Task: estimate the r²SCAN+rVV10 result for trigonal Th(HPO3)2 [P-3m1].
Answer: energy above hull 14 meV/atom, cohesive energy 5.64 eV/atom, density 4.22 g/cm³ and formation energy with spin-orbit coupling -2.436 eV/atom

Q: What does optPBE-vdW give for orthorhombic Nb3C2 [Cmcm]?
A: The density of states within about 0.2 eV of the Fermi level is 0.403 states/eV per atom.

Task: estimate the r²SCAN+rVV10 result for monoclinic (NH3OH)Cl [P2_1/c].
Answer: electron mass (at 6° from c) 0.58 m_e, electron mass (along b) 0.77 m_e and electron mass (at 6° from the normal to the bc plane) 0.99 m_e

Q: What does r²SCAN+rVV10 give for tetragonal SrRhGe [P4/nmm]?
A: The bulk modulus is 36 GPa.

Q: What does r²SCAN+rVV10 give for the trigonal Ta2N(11-2-1)/rhombohedral GeTe(11-20) interface?
A: The shortest distance across is 2.52 Å.

Task: estimate the r²SCAN with HSE06 band edges result for a native calcium interstitial in brownmillerite-type dicalcium aluminate (in the growth that favours it most) (remark: further charges may be stable).
Answer: formation energy with Fermi level in mid gap 2.55 eV

Task: estimate the r2SCAN meta-GGA result for orthorhombic Ra2PtH6 [Cmce].
Answer: energy of formation -0.61 eV per atom

Task: estimate the r²SCAN+rVV10 result for orthorhombic PbSb [Cmcm].
Answer: volume 31.0 Å³ per atom

Q: What does PET-OMAD-S (machine-learned potential) give for monoclinic MgAl2HfN4 [P2/m]?
A: The elastic Debye temperature is 733.2 K.

Q: What does r²SCAN + SOC give for rhombohedral Cs3Rb3MgCl8 [R-3m]?
A: The valence spin splitting is 0.00 meV, the valence spin splitting coefficient α is 0.00 eV Å, the conduction spin splitting is 0.00 meV and the conduction spin splitting coefficient α is 0.00 eV Å.

Task: estimate the r2SCAN meta-GGA result for tetragonal Ru2TiGa [P4/mmm].
Answer: absorption of a small sphere in water (400 to 700 nm) 7.1 μm²/μm³ and absorption of a small sphere in water (700 to 1350 nm) 5.9 μm²/μm³

Q: What does HSE06 hybrid DFT give for trigonal CaZrSO6 [P312]?
A: The mean electron mass is 0.60 electron masses.